Simulation summary

| formula | space group | system | method | remark | result |
|---|---|---|---|---|---|
| ZnTiGa2 intermetallic | P4/mmm, tetragonal | - | r2SCAN | - | formation energy -0.42 eV/atom |
| ordered W0.25Mo0.75Te0.5S1.5 | P-6m2, hexagonal | - | r²SCAN+rVV10 | - | nearest neighbours (Mo–S) 2.42 Å; nearest neighbours (W–S) 2.43 Å; nearest neighbours (Mo–Te) 2.68 Å |
| ZrRuNiZn | Pmmm | - | PBEsol | - | volume 14.2 Å³/atom |
| TiRhPdZn | I-4m2 | - | r2SCAN | - | field gradient Vzz (Pd) 3.70 ×10²¹ V/m²; field gradient's asymmetry (Pd) 0.00; quadrupole coupling size (Pd) 59.1 MHz; highest NQR line (Pd) 17.7 MHz; field gradient Vzz (Zn) -1.41 ×10²¹ V/m²; field gradient's asymmetry (Zn) 0.00 |
| rhombohedral FeF3 | - | - | r²SCAN+U | - | vibrational free energy (50 K) 55 meV/atom; vibrational free energy (100 K) 53 meV/atom; vibrational free energy (200 K) 42 meV/atom; vibrational free energy (298 K) 23 meV/atom; vibrational free energy (600 K) -75 meV/atom; vibrational free energy (1000 K) -262 meV/atom |
| LaRhIr2 | R-3m | - | r2SCAN | - | reflectance (450 nm) 60 %; reflectance (550 nm) 65 %; reflectance (633 nm) 66 %; reflectance (650 nm) 65 % |
| zinc indium vanadium oxide (ZnIn2VO6) | P1, triclinic | - | r²SCAN+U | - | electrons per atom (filled shells, Zn 3d) 9.9; band centre from the valence band top (filled shells, Zn 3d) -5.43 eV; electrons per atom (filled shells, In 5s) 0.5; band centre from the valence band top (filled shells, In 5s) -6.03 eV; electrons per atom (filled shells, In 5p) 0.7; band centre from the valence band top (filled shells, In 5p) -4.54 eV |
| La2YAg3 intermetallic | P4/mmm, tetragonal | - | r2SCAN | - | resistivity times mean free path along worst axis 17.3 ×10⁻¹⁶ Ω m² |
| ordered Sr0.5Ca2.5Sb2 | C2/m, monoclinic | - | r²SCAN+rVV10 shifted to the HSE06 gap | - | computed onset above band gap 0.61 eV; onset of direct absorption at 10 per μm 2.26 eV; direct absorption at 589 nm 7.4 per μm; efficiency of an ideal solar cell 0.5 μm thick by direct absorption 17.0 % |
| Mg2Cu2Zn | C2/c | - | r2SCAN | - | volume 15.7 Å³/atom |
| yttrium scandium oxide (Y2Sc4O9) | Cm, monoclinic | S_O defect (site 7 of 9), doped with 3.7% sulfur | r2SCAN | - | lattice constant a 13.64 Å; lattice constant b 3.319 Å; lattice constant c 8.262 Å; mean distance from the doped site to its 4 nearest neighbours 2.524 Å; change in volume per atom 2.827 % |
| Ti7SiN8 | Fm-3m, cubic | - | r2SCAN | - | electron phonon coupling lambda 0.80; three lowest branches share of lambda 22 %; superconducting temperature 12 K; superconducting temperature anisotropic 13 K; superconducting temperature by McMillan's formula 13 K; superconducting temperature by Allen and Dynes formula 14 K |
| ordered Zn0.75Hg0.25Se0.5S0.25Te0.25 | Pm, monoclinic | - | r2SCAN | - | volume 24.9 Å³/atom |
| ScGa7N8 | Cm | Ga on N's site, site 2a at 0.69 0 0.0 | r²SCAN with HSE06 band edges | further charges may be stable | emission width at 300 K (electron capture at charge +4) 0.49 eV |
| SrAg2S2 | I41/amd | - | r2SCAN | without LO-TO splitting | highest zone-center phonon 339 cm-1 |
| sodium indium ruthenium oxide (Na4In3RuO8) | R-3m, rhombohedral | - | r2SCAN | - | effective density of valence states at 300 K 3.9e+20 per cm³; distance to the next valence band of its spin 0.10 eV; distance to the valence top of the other spin 0.39 eV |